Calculated properties

1. MAX-phase Ti₂GaC, compare: mixture: PBEsol against the same mixture formation energy with respect to competing phases (PBEsol) -35 meV atom⁻¹
2. rhombohedral Pb₂LuNbO₆ (#146), compare: mixture: PBEsol against the same mixture formation energy with respect to competing phases (PBEsol) 19 meV atom⁻¹
3. KMoO3 (Pm-3m), compare: mixture: PBEsol against the same mixture formation energy with respect to competing phases (PBEsol) -28 meV atom⁻¹
4. Lu6(BO3)4(CO3)2(C2O4) (P21/c), compare: mixture: PBEsol against the same mixture formation energy with respect to competing phases (PBEsol) 66 meV atom⁻¹
5. ZrTi2Ga (Cmcm), compare: mixture: PBEsol against the same mixture formation energy with respect to competing phases (PBEsol) 16 meV atom⁻¹
6. NiAs-type PdSb, compare: mixture: PBEsol against the same mixture formation energy with respect to competing phases (PBEsol) -33 meV atom⁻¹
7. tetragonal Be₂SiS₄ (#121), compare: mixture: PBEsol against the same mixture formation energy with respect to competing phases (PBEsol) 34 meV atom⁻¹
8. rhombohedral SrCa₂WO₆ (#146), compare: mixture: PBEsol against the same mixture formation energy with respect to competing phases (PBEsol) 33 meV atom⁻¹
9. trigonal Ti₃Pt₃ZnSb₂ (#156), compare: mixture: PBEsol against the same mixture formation energy with respect to competing phases (PBEsol) 45 meV atom⁻¹